Calculated properties

formula  space group  method  highest electromechanical coupling k² in the thickness-shear mode [%]  largest thin-film piezoelectric coefficient e_31,f [C/m2]  largest piezoelectric energy harvesting (PEH) figure of merit [GPa]
Ca3Ga3SbSi2O14  P321  r²SCAN  6.5  1.47  11.8